DFT results

crystal, symmetry, method, L* value, a*, "CIELAB b* (+ yellow, − blue)", C* value in CIELAB color space
SrPd2InSn, P2_1/m, DFT (r2SCAN), 85, -5, 17, 17
Sr3Ag2, R-3, DFT (r2SCAN), 83, 5, 4, 6
La2W3Si4, P21/c, DFT (r2SCAN), 75, 0.00, 0.00, 1
Dy2Pd2Cd, P4/mbm, DFT (r2SCAN), 75, 3, 2, 4
Y2PtAl6Si4, R-3m, DFT (r2SCAN), 77, 1, 7, 7
Au2ZrGe, P4/mmm, DFT (r2SCAN), 81, -2, 2, 2
HfMo2, I4/mmm, DFT (r2SCAN), 81, -1, 0.00, 1
Ag2Au5Zn2In, P4/mbm, DFT (r2SCAN), 92, -2, 4, 5
TiPdCuAu, I-4m2, DFT (r2SCAN), 79, 2, -2, 2
Zr3NiIr2Zn2Ga, Amm2, DFT (r2SCAN), 79, -1, 0.00, 1
Co6RhPt, P-6m2, DFT (r2SCAN), 87, 0.00, 1, 1
CaPtSn2, P2_1/m, DFT (r2SCAN), 75, -5, 1, 5